Computed values

| formula | space group | theory | remark | result | expt. |
|---|---|---|---|---|---|
| lutetium copper tungsten oxide LuCuW2O8 | P2/c | r²SCAN | - | energy above hull 5 meV/atom; cohesive energy 6.36 eV/atom; density 8.51 g/cm³; formation energy with spin-orbit coupling -2.439 eV/atom | - |
| CaHf2TeO8 | Cmmm | r²SCAN | - | energy above hull 59 meV/atom; cohesive energy 6.14 eV/atom; density 7.15 g/cm³; formation energy with spin-orbit coupling -2.815 eV/atom | - |
| rubidium selenide Rb2Se | Pnma | r2SCAN+rVV10 | - | energy above hull 0.0 meV/atom; cohesive energy 2.72 eV/atom; density 3.67 g/cm³ | Rb2Se (Fm-3m): cohesive energy = 2.78 eV per atom (heats of formation); Rb2Se (cubic, Fm-3m): density = 3.22 g/cm³ (298 K) |
| YbCdTiSbO7 | Imma | r²SCAN | - | energy above hull 0.0 meV/atom; cohesive energy 5.26 eV/atom; density 7.15 g/cm³; formation energy with spin-orbit coupling -2.515 eV/atom | - |
| Fe8SiO12 | P2_1/m | r2SCAN+U | - | energy above hull 8 meV/atom; density 4.98 g/cm³ | - |
| rubidium sodium thallium bromide RbNa2TlBr6 | R3 | r2SCAN+rVV10 | - | energy above hull 46 meV/atom; cohesive energy 2.76 eV/atom; density 4.16 g/cm³; formation energy with spin-orbit coupling -1.316 eV/atom | - |
| Na2LaYF8 | I-4m2 | r²SCAN | - | energy above hull 26 meV/atom; cohesive energy 5.41 eV/atom; density 4.20 g/cm³ | - |
| sodium magnesium hafnium selenide Na2MgHfSe4 | P2/m | r²SCAN | - | energy above hull 10 meV/atom; cohesive energy 4.05 eV/atom; density 5.13 g/cm³; formation energy with spin-orbit coupling -1.508 eV/atom | - |
| Sr3In2As4 | C2/c | r2SCAN+rVV10 | - | energy above hull 22 meV/atom; cohesive energy 3.64 eV/atom; density 5.05 g/cm³ | - |
| KNa5Se3 | Cmcm | r2SCAN+rVV10 | - | energy above hull 56 meV/atom; cohesive energy 2.85 eV/atom; density 2.71 g/cm³ | - |
| AgInSnBr6 | P42nm | r2SCAN+rVV10 | - | energy above hull 50 meV/atom; cohesive energy 2.79 eV/atom; density 4.86 g/cm³; formation energy with spin-orbit coupling -0.765 eV/atom | - |
| Cs3(SeO4)F | I4/mcm | r²SCAN | - | energy above hull 0.0 meV/atom; cohesive energy 3.73 eV/atom; density 4.61 g/cm³ | - |
| aluminum chloride AlCl4 | C2/m | r2SCAN+rVV10 | - | energy above hull 33 meV/atom; cohesive energy 3.29 eV/atom; density 2.11 g/cm³ | - |
| GaAsO4·H2O | C2/c | r²SCAN | - | energy above hull 0.0 meV/atom; cohesive energy 4.19 eV/atom; density 4.16 g/cm³ | - |
| barium gold telluride BaAu2Te2 | Pnma | r2SCAN+rVV10 | - | energy above hull 52 meV/atom; cohesive energy 3.80 eV/atom; density 9.06 g/cm³; formation energy with spin-orbit coupling -0.812 eV/atom | - |
| Sc4Np4O11 | Pm | r2SCAN+U | - | energy above hull 56 meV/atom; density 8.34 g/cm³ | - |
| potassium copper scandium sulfide KCuSc2S4 | Cmcm | r²SCAN | - | energy above hull 8 meV/atom; cohesive energy 4.84 eV/atom; density 3.30 g/cm³ | - |
| PuP2IO8 | C2/m | r2SCAN+U | - | energy above hull 66 meV/atom; density 4.03 g/cm³ | - |
| CdCl2-type CoCl2 | - | r2SCAN+U+rVV10 | - | energy above hull 0.0 meV/atom; density 3.44 g/cm³ | density = 3.36 g/cm³ (hexagonal, 298 K) |
| Gd2TeO6 | P2_12_12_1 | r²SCAN | - | energy above hull 0.0 meV/atom; cohesive energy 5.76 eV/atom; density 7.26 g/cm³; formation energy with spin-orbit coupling -2.710 eV/atom | - |
| praseodymium nickel zirconium oxide Pr2NiZrO6 | P2_1/c | r2SCAN+U | 4f levels left out | energy above hull 8 meV/atom; density 6.74 g/cm³; net moment without 4f moments 0.00 μB per formula unit | - |
| CsAgSnCl6 | P312 | r2SCAN+rVV10 | - | energy above hull 63 meV/atom; cohesive energy 3.07 eV/atom; density 3.16 g/cm³; formation energy with spin-orbit coupling -1.367 eV/atom | - |
| copper niobium oxide CuNbO3 | C2/m | r²SCAN | - | energy above hull 32 meV/atom; cohesive energy 5.91 eV/atom; density 4.93 g/cm³ | - |
| wurtz-stannite Cu2MnSiSe4 | - | r²SCAN | - | energy above hull 3 meV/atom; cohesive energy 3.74 eV/atom; density 5.03 g/cm³ | - |